HSE06 run on GaN, Fe_Ga–F_N complex finished: charge-state transition level (2+/+) referenced to the VBM = 1.08 eV, charge-state transition level (2+/+) under the CBM = 2.12 eV
r²SCAN with HSE06 band edges run on berlinite (AlPO4) (P3_121), O_i center finished: charge-state transition level (+/0) referenced to the VBM = 1.32 eV, donor ionization energy (+/0) = 6.39 eV, acceptor ionization energy (0/−) = 3.94 eV, charge-state transition level (0/−) under the CBM = 3.77 eV, charge-state transition level (−/2−) referenced to the VBM = 4.26 eV, charge-state transition level (−/2−) under the CBM = 3.45 eV
r2SCAN run on MgO, V_O–Sc_Mg complex finished: charge-state transition level (3+/2+) referenced to the VBM = 1.11 eV, charge-state transition level (2+/+) referenced to the VBM = 2.46 eV, charge-state transition level (+/0) referenced to the VBM = 4.92 eV
r²SCAN with HSE06 band edges run on Sr2ZnN2 (I4/mmm), N_i center finished: charge-state transition level (+/0) referenced to the VBM = 0.61 eV, donor ionization energy (+/0) = 1.06 eV, acceptor ionization energy (0/−) = 1.22 eV, charge-state transition level (0/−) under the CBM = 0.45 eV
HSE06 run on A-type La2O3, N_O–Ge_La complex (remark: Ge_La–N_O(+5) may not be converged) finished: charge-state transition level (5+/3+) referenced to the VBM = 1.56 eV, charge-state transition level (5+/3+) under the CBM = 3.75 eV
HSE06 run on Ag2InGaO4 (P-3m1), In vacancy finished: charge-state transition level (−/2−) referenced to the VBM = 0.71 eV, charge-state transition level (−/2−) under the CBM = 1.04 eV, charge-state transition level (2−/3−) referenced to the VBM = 1.10 eV, charge-state transition level (2−/3−) under the CBM = 0.65 eV
HSE06 run on Bi2Si3O9 (P6_3/m), V_Bi center finished: charge-state transition level (−/3−) referenced to the VBM = 1.80 eV, charge-state transition level (−/3−) under the CBM = 3.29 eV
r²SCAN with HSE06 band edges run on Sc2(SeO3)3 (P63/m), Zr on Sc's site finished: charge-state transition level (+/−) referenced to the VBM = 3.96 eV, charge-state transition level (+/−) under the CBM = 1.76 eV